First-principles data

- IrCo2Ni2Al5 (R3m): DFT (PBEsol) (remark: another spin order may be lower) magnetic moment per formula unit 1.25 μB
- Ti2CuGa (P4/mmm): DFT (r2SCAN) (remark: the magnetic order is undecided) magnetic moment per formula unit 1.79 μB
- Cs9Pd5C5 (R-3): DFT (r2SCAN) (remark: the magnetic order is undecided) magnetic moment per formula unit 1.00 μB
- ThGe3 (Pm-3m): DFT (r2SCAN) magnetic moment per formula unit 0.00 μB
- Fe3Co4Pd (Pm): DFT (r2SCAN) (remark: another spin order may be lower) magnetic moment per formula unit 15.93 μB
- PdSc7Br12 (R-3): r²SCAN+rVV10 magnetic moment per formula unit 1.0 μB
- Mg6ZnMnO8 (P4/mmm): r²SCAN+U magnetic moment per formula unit 0.00 μB
- ZrF4 (P21/c): r²SCAN0 magnetic moment per formula unit 0.00 μB
- Ni4BeAs (P-6): DFT (r2SCAN) magnetic moment per formula unit 0.00 μB
- BiMnO3 (C2/c): revPBE+D3 magnetic moment per formula unit 4.0 μB
- Zr3N3SBr (Cmcm): DFT (r2SCAN) magnetic moment per formula unit 0.00 μB
- MgZr2CN2 (P-3m1): DFT (r2SCAN) magnetic moment per formula unit 0.00 μB